Computed values

formula	space group	method	result
rock salt ZrB	-	PET-OMAD-S (machine-learned potential)	unit cell volume (Z = 4) 115.2 Å³
Pd3In4	C2/m	r²SCAN	unit cell volume 296.0 Å³; number of formula units Z 2
Mo3N2	R-3m, No. 166	GGA-PBE	unit cell volume (hexagonal axes) 170.8 Å³; number of formula units Z 3; volume per atom 11.39 Å³
Ga2Ru2LaC	P4/mmm, No. 123	r²SCAN	unit cell volume 96.42 Å³; number of atoms in the cell 6